{"compound": "Cu3VTe2Se2", "space_group": "No. 35", "system": "electrons as charge carriers", "method": "r²SCAN with spin–orbit coupling", "remark": "The undoped crystal's own electrons and holes change the coefficient by 10 μV/K or more up to 10¹⁸ per cm³ at 600 K and up to 10²⁰ at 900 K, and the second set's often at heavier doping and lower temperature too. Those values, of which some even have their sign reversed, hang on the gap, and on giving electrons and holes the same relaxation time. r2SCAN usually makes a gap too narrow", "Seebeck coefficient at 900 K (doping 1e+18 per cm³) [μV/K]": 270, "Seebeck coefficient at 900 K (doping 1e+19 per cm³) [μV/K]": -46, "Seebeck coefficient at 900 K (doping 1e+20 per cm³) [μV/K]": -424, "Seebeck coefficient at 900 K (doping 1e+21 per cm³) [μV/K]": -248}
{"compound": "Hf36CuSn18P17", "space_group": "No. 164", "method": "GGA-PBEsol", "formation energy [eV/atom]": -0.85}
{"compound": "beta-CsBiS2", "method": "r²SCAN+rVV10", "mean phonon frequency (Cs) [cm-1]": 55, "mean phonon frequency (Bi) [cm-1]": 80, "mean phonon frequency (S) [cm-1]": 186}
{"compound": "C15b HfNi5", "method": "r²SCAN", "formation energy [eV/atom]": -0.32}